CaHgF4 (No. 129), superlattice, 2/2 stacking | PBEsol | mean atomic volume: 13.8 Å3/atom